DFT results

Task: estimate the r2SCAN+rVV10 result for Fm-3m PbSe(110) on R-3m RbHoSe2(10-14).
Answer: separation work 0.478 J/m^2, shortest interatomic distance across the interface 2.95 Å and interface dipole (ID) 0.549 eV

Task: estimate the r2SCAN+rVV10 result for the Os(0001)–calcite-type MgCO3(10−14) interface (remark: this method failed a lab check: a work of adhesion's change between two substrates).
Answer: ideal work of separation (W_sep) 0.64 J/m^2, work of adhesion (capped at twice the metal surface energy) 0.64 J/m^2 and contact angle θ 145 °

Q: What does r2SCAN+rVV10 give for the TiSi2(010) (Cmcm)/pyroxene-type BiGaO3(100) interface (remark: this method failed a lab check: work of separation)?
A: The separation work is 2.12 J/m^2.

Q: What does r2SCAN+rVV10 give for the tetragonal BaMoO4(101)/orthorhombic MgSiN2(010) interface?
A: The separation work is 0.83 J/m^2, the shortest interatomic distance across the interface is 1.78 Å and the interface dipole (ID) is -2.67 eV.

Task: estimate the r2SCAN+rVV10 result for the L12 VIr3(111)/rhombohedral Al2O3(01-12) interface (remark: this method failed a lab check: work of separation).
Answer: separation work 2.01 J/m^2

Q: What does r2SCAN+rVV10 give for I4/mmm In(101) on P-43m Cu3NbSe4(110) (remark: this method failed a lab check: work of separation)?
A: The separation work is 0.780 J/m^2.

Q: What does r2SCAN+rVV10 give for the pyrochlore Bi2Ir2O7(100)/tetragonal SnO(001) interface (remark: this method failed a lab check: work of separation)?
A: The separation work is 0.433 J/m^2.

Q: What does r2SCAN+rVV10 give for the hexagonal InGaO3(0001)/orthorhombic LaYO3(110) interface?
A: The separation work is 2.71 J/m^2, the shortest interatomic distance across the interface is 1.81 Å and the interface dipole (ID) is 1.24 eV.

Q: What does r2SCAN+rVV10 give for the fcc Cu(111)/trigonal Ti6O(0001) interface?
A: The separation work is 4.10 J/m^2, the shortest interatomic distance across the interface is 2.46 Å and the work function difference (film minus the substrate) is 0.24 eV.

Q: What does r2SCAN+rVV10 give for the Chevrel-phase Mo3Te4(01-12)/rhombohedral PtTe(0001) interface?
A: The separation work is 0.27 J/m^2, the shortest interatomic distance across the interface is 3.28 Å and the work function difference (film minus the substrate) is 0.48 eV.

Task: estimate the r2SCAN+rVV10 result for the cubic Ni3Ge(110)/fcc Cu(110) interface, fit 4.
Answer: separation work 3.51 J/m^2, shortest interatomic distance across the interface 2.32 Å and work function difference (film minus the substrate) -0.265 eV

Q: What does r2SCAN+rVV10 give for Fm-3m Ac(111) on Pnma NiGe(101)?
A: The separation work is 2.82 J/m^2, the shortest interatomic distance across the interface is 2.99 Å and the work function difference (film minus the substrate) is -1.89 eV.

Q: What does r2SCAN+rVV10 give for I4/mmm Mn2Au(001) on Ia-3 Mg3P2(110) (remark: this method failed a lab check: work of separation)?
A: The separation work is 1.71 J/m^2.

Q: What does r2SCAN+rVV10 give for I41md TaAs(103) on F-43m BeTe(110) (remark: this method failed a lab check: work of separation)?
A: The separation work is 0.373 J/m^2.

Q: What does r2SCAN+rVV10 give for the CoAl(110)–tungsten carbide-type MoC(10−10) interface?
A: The ideal work of separation (W_sep) is 4.43 J/m^2, the work of adhesion (capped at twice the metal surface energy) is 4.43 J/m^2, the contact angle θ is 48.9 ° and the interface distance d_int is 1.61 Å.

Task: estimate the r2SCAN+rVV10 result for Pmc21 AlInN2(100) [wurtzite (11-20)] on C2/c V2Se9(110).
Answer: separation work 1.04 J/m^2, shortest interatomic distance across the interface 1.86 Å and interface dipole (ID) -1.09 eV

Q: What does r2SCAN+rVV10 give for the cubic Sc3InN(110)/orthorhombic Ba2ZnAs2(010) interface (remark: this method failed a lab check: work of separation)?
A: The separation work is 1.01 J/m^2.

Task: estimate the r2SCAN+rVV10 result for the tetragonal Sr2TiO4(001)/rhombohedral KLaO2(10-14) interface.
Answer: separation work 1.46 J/m^2, shortest interatomic distance across the interface 2.43 Å and interface dipole (ID) -0.126 eV

Task: estimate the r2SCAN+rVV10 result for the monoclinic MoO2(010)/hexagonal Mg(0001) interface.
Answer: separation work 2.10 J/m^2, shortest interatomic distance across the interface 2.00 Å and work function difference (film minus the substrate) 2.32 eV

Q: What does r2SCAN+rVV10 give for the cubic PbS(100)/cubic RbH(100) interface, fit 2?
A: The separation work is 0.330 J/m^2, the shortest interatomic distance across the interface is 2.16 Å and the interface dipole (ID) is 1.24 eV.

Task: estimate the r2SCAN+rVV10 result for double-layer GaSiTe (remark: this method failed a lab check: work of separation).
Answer: interfacial work of separation 0.26 J/m^2

Task: estimate the r2SCAN+rVV10 result for the α-Pa(110)/tetragonal MgF2(101) interface (remark: this method failed a lab check: work of separation).
Answer: separation work 0.83 J/m^2

Task: estimate the r2SCAN+rVV10 result for the CsCl-type PrHg(111)/InSe(0001) (P-6m2) interface (remark: this method failed a lab check: work of separation).
Answer: separation work 1.95 J/m^2

Q: What does r2SCAN+rVV10 give for Fm-3m PrH2(111) on I41/amd HfSiO4(100) (remark: this method failed a lab check: work of separation)?
A: The separation work is 1.33 J/m^2.